Computed values

| Compound | Symmetry | Functional | Result |
|---|---|---|---|
| orthorhombic intermetallic CaPd2Au5 | Pbam, orthorhombic | r²SCAN | ΔE_hull 51 meV/atom; cohesive energy (E_coh) 3.78 eV/atom; density of states at the Fermi level 0.25 per eV per atom; band value of the electronic specific heat coefficient 4.64 mJ/(mol K²); theoretical density 14.54 g cm⁻³; formation energy per atom including spin-orbit coupling -0.354 eV/atom |
| orthorhombic magnesium vanadium boride (MgVB14) | Imma, orthorhombic | r²SCAN | ΔE_hull 88 meV/atom; cohesive energy (E_coh) 5.96 eV/atom; density of states at the Fermi level 0.11 per eV per atom; band value of the electronic specific heat coefficient 4.3 mJ/(mol K²); theoretical density 3.04 g cm⁻³ |
| orthorhombic calcium manganese titanium oxide (Ca8Mn5Ti3O23) | Pmm2, orthorhombic | r2SCAN+U | ΔE_hull 83 meV/atom; density of states at the Fermi level 0.04 per eV per atom; band value of the electronic specific heat coefficient 3.1 mJ/(mol K²); theoretical density 4.17 g cm⁻³ |
| triclinic CaAl2Si6O16 | P1, triclinic | r2SCAN, quasi-harmonic to first order, at constant pressure, with the electrons' part, if any | r2SCAN-calculated heat capacity Cp at room temperature 385 J/(mol K) |